{"formula": "Pd8Ga2Bi", "sg": "C2/m", "xc": "r2SCAN meta-GGA", "principal EFG component V_zz at the Ga site [×10²¹ V/m²]": 3.72, "Ga quadrupolar asymmetry parameter η_Q": 0.31, "absolute value of eQV_zz/h at the gallium nucleus [MHz]": 15.4, "maximum gallium nuclear quadrupole resonance (NQR) frequency [MHz]": 7.82, "principal EFG component V_zz at the Bi site [×10²¹ V/m²]": -31.0, "Bi quadrupolar asymmetry parameter η_Q": 0.30}
{"formula": "Pt3La3Ca", "sg": "R-3, No. 148", "xc": "r2SCAN meta-GGA", "principal EFG component V_zz at the Ca site [×10²¹ V/m²]": 2.42, "Ca quadrupolar asymmetry parameter η_Q": 0.00, "absolute value of eQV_zz/h at the calcium nucleus [MHz]": 2.38, "maximum calcium nuclear quadrupole resonance (NQR) frequency [MHz]": 0.511, "principal EFG component V_zz at the La site [×10²¹ V/m²]": 3.11}
{"formula": "PtPd6CaSr2B2", "sg": "R-3m, No. 166", "xc": "r2SCAN meta-GGA", "principal EFG component V_zz at the B site [×10²¹ V/m²]": -0.50, "B quadrupolar asymmetry parameter η_Q": 0.00, "absolute value of eQV_zz/h at the boron nucleus [MHz]": 0.488, "maximum boron nuclear quadrupole resonance (NQR) frequency [MHz]": 0.244}
{"formula": "ZnGa2AlAs4", "sg": "I-42m", "xc": "r2SCAN meta-GGA", "principal EFG component V_zz at the Zn site [×10²¹ V/m²]": -0.33, "Zn quadrupolar asymmetry parameter η_Q": 0.00, "absolute value of eQV_zz/h at the zinc nucleus [MHz]": 0.966, "maximum zinc nuclear quadrupole resonance (NQR) frequency [MHz]": 0.290, "principal EFG component V_zz at the Ga site [×10²¹ V/m²]": 0.27, "Ga quadrupolar asymmetry parameter η_Q": 0.00}
{"formula": "KVHBP2O9", "sg": "P-1", "xc": "r²SCAN+U", "principal EFG component V_zz at the B site [×10²¹ V/m²]": 0.35, "B quadrupolar asymmetry parameter η_Q": 0.65, "absolute value of eQV_zz/h at the boron nucleus [MHz]": 0.341, "maximum boron nuclear quadrupole resonance (NQR) frequency [MHz]": 0.182}
{"formula": "MnSrOSe", "sg": "P21/m, No. 11", "xc": "r2SCAN meta-GGA", "principal EFG component V_zz at the Se site [×10²¹ V/m²]": -5.58, "Se quadrupolar asymmetry parameter η_Q": 0.07}
{"formula": "La3Y4In4", "sg": "Immm", "xc": "r2SCAN meta-GGA", "principal EFG component V_zz at the Y site [×10²¹ V/m²]": -4.50, "Y quadrupolar asymmetry parameter η_Q": 0.27}
{"formula": "Sn5IrLa", "sg": "P4/mmm, No. 123", "xc": "r2SCAN meta-GGA", "principal EFG component V_zz at the La site [×10²¹ V/m²]": 4.41, "La quadrupolar asymmetry parameter η_Q": 0.00, "absolute value of eQV_zz/h at the lanthanum nucleus [MHz]": 22.0, "maximum lanthanum nuclear quadrupole resonance (NQR) frequency [MHz]": 4.71}